Computed values

ordered AlAs0.5Sb0.5 in No. 160; DFT (PBEsol); lowest optical-branch frequency at the BZ center (negative for an imaginary mode): 56.68 cm⁻¹
Al2O5Ti in No. 62, temperature: 300; r2SCAN meta-GGA; maximum directional lattice thermal conductivity at 300 K from the Boltzmann transport equation with r2SCAN: 19.55 W/(m·K); mean κ_lat at 300 K with no phonon–isotope scattering (r2SCAN phonon BTE): 12.29 W/(m·K); 4ph scattering rate Γ_4ph normalised by the total rate for heat-carrying modes at 300 K (BTE with r2SCAN force constants): 5.0 %; Λ50 at 300 K (phonon BTE, r2SCAN): 39.1 nm; lattice contribution to the thermal conductivity along a at 300 K (Boltzmann transport, r2SCAN functional): 9.68 W/(m·K); lattice thermal conductivity along the b axis at 300 K (BTE, r2SCAN): 19.55 W/(m·K); vs observed: Al2O5Ti (orthorhombic, Cmcm): thermal conductivity = 2 W/(m K) (ceramic, 293 K)
Y6Ru5Pt in Immm; r2SCAN meta-GGA; plasma frequency: 5.60 eV; RMS Fermi velocity: 6.96 ×10⁵ m/s; product of resistivity and mean free path: 11.2 ×10⁻¹⁶ Ω m²; minimum unscreened plasma frequency: 5.11 eV; largest intraband plasma frequency: 6.10 eV; electrical resistivity times electron mean free path (ρ·λ) for transport along the best axis: 9.35 ×10⁻¹⁶ Ω m²
CaIrF6·2H2O in No. 14, 193Ir Mössbauer effect; r2SCAN meta-GGA; Ir isomer shift relative to Ir metal: -1.71 mm/s
BaCuLa2S4 in No. 63; r²SCAN+rVV10; calculated electronic band gap: 0.00 eV
Ag2O2Sr in No. 141; r2SCAN meta-GGA; calculated minimum direct band gap: 1.79 eV
Ho3PrS6 in No. 11; r2SCAN meta-GGA; isochoric specific heat capacity (298 K): 0.279 J/(g K)
GaNi2RhSc4 in No. 166; r2SCAN meta-GGA; 450 nm reflectance: 39 %; 550 nm reflectance: 38 %; 633 nm reflectance: 41 %; 650 nm reflectance: 42 %
Ho5S7 in No. 12; r2SCAN meta-GGA; maximum phonon energy: 44 meV
(10-13) Ba3Ge2Sn4 surface in No. 164; r2SCAN meta-GGA; surface energy γ: 0.57 J m-2
Zn4P6N12S in I-43m; r2SCAN meta-GGA; energy above the ground-state hull: 0.0 meV atom⁻¹; E_coh per atom: 4.45 eV per atom; calculated density: 3.93 g cm⁻³; vs observed: density = 3.86 g/cm³ (cubic, X-ray density from lattice parameter)
chalcopyrite MgP2Sn, Sn_P; r²SCAN with HSE06 band edges; ε(+/0) − Ev: 0.44 eV; Ec − ε(+/0): 1.66 eV; ε(0/-) − Ev: 1.28 eV; Ec − ε(0/-): 0.81 eV
C13H14N4OS in No. 4; r²SCAN+rVV10; energy above the ground-state hull: 216 meV atom⁻¹; E_coh per atom: 4.86 eV per atom; calculated density: 1.49 g cm⁻³
quartz (O2Si) in No. 154, C_Si–v_O pair; HSE06 hybrid DFT (remark: C_Si–v_O(0) may not be converged; C_Si–v_O(0) has rearranged away from the named sites); pair binding energy (positive means attraction) for (C_Si–v_O)⁰ from C_Si⁰ + v_O⁰: 0.62 eV
NiPdSi in No. 189; r2SCAN meta-GGA; calculated density: 8.60 g cm⁻³; E_hull (compound itself excluded from the hull): 41 meV atom⁻¹; E_coh per atom: 5.08 eV per atom; N(EF): 0.23 per eV per atom
ilmenite-type GeO3Zn; r2SCAN meta-GGA; elastic tensor component C15: -4.0 GPa
MoS2 in P63/mmc, Re on Mo's site, in the growth that favours it most; r²SCAN+rVV10 with HSE06 band edges (remark: further charges may be stable; The perfect crystal gains by a distortion that a defect or a carrier set off in another calculation, so it is probably unstable at 0 K, and these numbers are for the undistorted form); defect formation energy E^f for a mid-gap Fermi level: 0.78 eV
B4Ru5Sc2 in No. 55; r2SCAN meta-GGA; CIE 1976 lightness: 77; CIELAB a*: -1; CIELAB yellow-blue coordinate b*: -1; CIE 1976 a,b chroma: 1
3C-Ag (110) deposited on orthorhombic Sb2Se3 (100); r²SCAN+rVV10 (remark: this method failed a lab check: work of separation); work of separation: 0.764 J m-2
ordered Sn0.5Ge0.5Bi2Te4 in No. 8, two-dimensional (2D) nanosheet, 1 layer; r²SCAN+D3(BJ); cleavage energy: 0.33 J m-2
Cd2F9K3Zn in No. 164; r²SCAN shifted to the HSE06 gap; refractive index n (λ → ∞): 1.47; electronic part of the relative permittivity (εel): 2.16; 589 nm refractive index: 1.48; Δn(λ → ∞): 0.000; birefringence at 589 nm: 0.000; Vd: 79
Pb2SnSrTe4 in No. 123; optB88-vdW; hole effective mass mh* harmonically averaged over directions: 0.171 m₀
Ag2Cl6KSc in No. 146; r²SCAN+rVV10 shifted to the HSE06 gap; refractive index n (λ → ∞): 1.82; electronic part of the relative permittivity (εel): 3.32; 589 nm refractive index: 1.86; Δn(λ → ∞): 0.003; birefringence at 589 nm: 0.003; Vd: 28
MgS in No. 216, Li_Mg; r²SCAN with HSE06 band edges; E_ZPL (electron capture, initial charge 0): 3.05 eV; relaxation energy for electron capture in charge state 0: 0.88 eV; mean energy of the phonons coupled to electron capture by a center of charge 0: 32 meV; lower bound on the Huang–Rhys factor S for electron capture in charge state 0: 27.2; classical NMP barrier (e⁻ capture, initial charge state 0): 1.34 eV; emission peak energy for radiative electron capture in charge state 0: 2.17 eV